Simulation summary

With vdW-DF3-opt2, we obtain for Li2SiO3 (Cmc2_1, No. 36) an energy of formation of -2.69 eV/atom. Experiment gives it a formation enthalpy of -2.8493 eV/atom (orthorhombic, 298.15 K).
Calculations on TbPtGa (Pnma, No. 62) with r²SCAN yield an energy of formation of -1.22 eV/atom.
Calculations on Al2SnS4 (Cccm, No. 66) with r²SCAN yield an energy of formation of -1.01 eV/atom.
With r²SCAN, we obtain for Mn2GaSi (P4/mmm, No. 123) an energy of formation of -0.21 eV/atom.
With r²SCAN, we obtain for Lu3AlC2F4 (Cm) an energy of formation of -2.46 eV/atom.
With HSE06, we obtain for Cu2HgSiSeS3 (Cm, No. 8) an energy of formation of -0.50 eV/atom.
Calculations on Li2CeN2 (P-3m1) with r²SCAN yield an energy of formation of -1.12 eV/atom.
With PET-MAD-S 1.6 (machine-learned potential), we obtain for Mo2RuAl9 (P312) an energy of formation of -0.26 eV/atom.
Calculations on LaMo2B2N (I4/mmm) with LDA (remark: doubtful: it includes the strain energy of another functional's geometry) yield an energy of formation of -0.64 eV/atom.
With r²SCAN, we obtain for TaAu2Zn (P4/mmm, No. 123) an energy of formation of -0.14 eV/atom.
With r²SCAN, we obtain for Yb3Rh3Ga8 (Immm, No. 71) an energy of formation of -0.70 eV/atom.
With r2SCANh, we obtain for BaPbTi2O6 (P63mc) an energy of formation of -2.97 eV/atom.